Formula, Symmetry, System, Functional, Remark, Result
LaCoB3O7, Cmme, at 600 K, r2SCAN+U, -, κL 5.5 W m-1 K-1; lattice thermal conductivity without isotope scattering 5.5 W m-1 K-1; κ_lat (grain size 100 nm) 4.6 W m-1 K-1; thermal diffusivity due to phonons 1.5 mm²/s; ρc_v 3.76 MJ/(m³ K); heat-capacity-weighted phonon–phonon linewidth in per cent of frequency 2.5
Y3HfNi8, R3m, -, DFT-r2SCAN, "metallic, and in good metals electrons carry most of the heat", Pugh's ratio B/G 2.35; longitudinal sound velocity vL 5.07 km/s; shear sound velocity 2.64 km/s; average sound speed v_avg 2.96 km/s; Debye temperature 360 K; minimum phonon thermal conductivity 0.96 W m-1 K-1